Simulation summary

1. YAsS (space group Pnma): r2SCAN meta-GGA magnetic moment 0.00 μB/formula unit
2. BiAlO4 (bismuth aluminum oxide) (space group I4_1md): r2SCAN meta-GGA magnetic moment per formula unit 0.00 μB